According to r2SCAN+U, triclinic Ni₃Mn₂W(PO₄)₆ in P1 has a magnetisation μ_0M of 0.37 T.
According to r2SCAN+rVV10, rhombohedral YInSeS in R3m (absolute temperature 300 K) has an intragrain lattice thermal conductivity along a for a grain size of 100 nm of 0.88 W/m-K, a lattice contribution to the thermal conductivity along b within one grain of size 100 nm of 0.88 W/m-K and a c-axis lattice thermal conductivity of a single 100 nm grain of 0.38 W/m-K.
According to r2SCAN, Ba3Nb5O15 in P4/mbm has a calculated density of 5.82 g/cm3, an energy relative to the most stable decomposition products of 1 meV atom⁻¹, an E_coh per atom of 6.64 eV atom⁻¹ and a D(E_F) of 0.11 per eV per atom.
At the r2SCAN+rVV10 shifted to the HSE06 gap level, triclinic C₈H₁₁Cl₂N₃O₄ in P1̄ shows a n at 589 nm along the indicatrix axis 37° from the crystallographic c axis of 1.55, a n at 589 nm along the indicatrix axis 53° from the crystallographic c axis of 1.75 and a principal refractive index at 589 nm (33° from a) of 1.80.
At the LDA level, tetragonal Al₅N₂P₂As in I4̄m2 shows a near-Fermi-level density of states (DOS, window half-width ≈ 0.2 eV) of 0.067 states/eV per atom.
According to r2SCAN+rVV10, Pm-3m ScPd3(111) on C2/c Nb2O5(100) has a shortest distance across the interface of 2.14 Å and a dipole potential step across the interface of -0.452 eV.
At the r2SCAN+SOC level, Ti4BN3 in Pm-3m shows a cell volume per atom of 9.9 A^3/atom.
According to r2SCAN+rVV10, TlAgTiBr6 in P312 has an avg. Bader vol. (Tl) of 32.0 Å3, an avg. Bader vol. (Ag) of 20.1 Å3, an avg. Bader vol. (Ti) of 9.3 Å3 and an avg. Bader vol. (Br) of 36.3 Å3.
At the r2SCAN level, orthorhombic Mg-Pd-Sn compound Mg₂Pd₃Sn in Cmmm shows a Mg–Pd nearest-neighbor distance of 2.76 Å and a Pd–Sn nearest-neighbor distance of 2.77 Å.
According to r2SCAN, Ba3Cr2O8 in R-3m has a Cr spin moment of 0.74 μ_B.
According to r2SCAN, La3Rh2 in R-3c has an average interband ε₂ between 800 and 2500 nm of 30.
According to r2SCAN+rVV10, the (101) surface of AgHg2GaSe4 in I-42m (remark: perhaps lowered by a distortion) has a surface energy γ of 0.36 J m-2.